First-principles data

| compound | space group | method | remark | result |
|---|---|---|---|---|
| CeTl2P2S7 | #14 | PBE0 | - | conventional cell volume 1308 Å³; number of formula units Z 4 |
| CrHf2N3 | #139 | PET-OMat-S (machine-learned potential) | - | unit cell volume 131.5 Å³; number of formula units Z 2 |
| rhombohedral gallium fluoride | - | PET-MAD-S 1.6 (machine-learned potential) | - | cell volume (hexagonal axes, Z = 6) 274.7 Å³; volume per atom 11.44 Å³ |
| NbInO3 | #12 | r2SCAN meta-GGA | - | unit cell volume 678.0 Å³; number of formula units Z 8; volume per atom 16.95 Å³ |
| In2Ni3 | #194 | r2SCAN meta-GGA | - | unit-cell volume 301.7 Å³; number of atoms in the cell 20 |
| Sc6As3TeS2 | #12 | r2SCAN meta-GGA | - | unit cell volume (Z = 2) 490.6 Å³; volume per atom 20.44 Å³ |
| ScNaTe2 | #140 | PET-OMat-S+D3(BJ) (machine-learned potential) | - | cell volume V 465.0 Å³; number of formula units Z 4 |
| InGeSe3 | #162 | r2SCAN meta-GGA | - | volume of the unit cell (10 atoms) 269.1 Å³; volume per atom 26.91 Å³ |
| CaTaO2N (calcium tantalum oxynitride) | #33 | r2SCAN meta-GGA | - | cell volume V (Z = 4) 246.0 Å³ |
| SnHgS2 | #123 | MACE-MPA-0 (machine-learned potential) | - | volume of the unit cell 93.30 Å³; number of atoms in the cell 4 |
| InScK2O4 | #10 | SevenNet-0 (machine-learned potential) | - | unit cell volume 116.4 Å³; number of atoms in the cell 8 |
| MnLi2SiS4 | #82 | HSE06 hybrid DFT | - | cell volume V 322.7 Å³; number of atoms in the cell 16; volume per atom 20.17 Å³ |
| InS (indium monosulfide) | #225 | PBE+D3 | - | unit cell volume 178.3 Å³; number of atoms in the cell 8 |
| ScIn24Al7N32 | P1 | r2SCANh | - | volume of the unit cell 906.9 Å³; number of atoms in the cell 64 |
| Nb6CN2 | P-31m | BLYP | - | conventional cell volume 128.6 Å³; number of formula units Z 1 |
| GaAlY4N6 | #12 | r2SCAN meta-GGA | - | unit-cell volume (24 atoms) 310.1 Å³ |
| LiAlSe2 (lithium aluminum selenide) | #122 | r2SCAN+D4 | - | unit cell volume 366.1 Å³; number of formula units Z 4 |
| rock-salt ZrC | Fm-3m | GGA-PBE | - | unit cell volume 105.4 Å³; number of formula units Z 4; volume per atom 13.17 Å³ |
| Nb5Ba2O9 | #123 | PET-OMat-S (machine-learned potential) | - | unit cell volume (Z = 1) 221.7 Å³ |
| In3AlGaBAs6 | #8 | GAM | - | cell volume 609.5 Å³; number of formula units Z 2 |
| AlVO4 (aluminum vanadate) | #7 | r2SCAN+rVV10 | - | volume of the conventional unit cell (Z = 2) 114.5 Å³ |
| Zn4Mg2S3Te3 | #8 | PET-OMat-S+D3(BJ) (machine-learned potential) | - | unit cell volume 596.1 Å³; number of atoms in the cell 24 |
| V12MoAu3 | Pmmm | r2SCAN meta-GGA | - | unit cell volume (16 atoms) 228.3 Å³ |
| PrAgPb | P63mc | PET-OMat-S (machine-learned potential) | not the ground state | conventional cell volume (Z = 2) 163.9 Å³ |